{"formula": "C3 Hf2 Ti1", "sg": "P-3m1", "xc": "GGA-PBEsol", "formation enthalpy [eV/atom]": -0.94}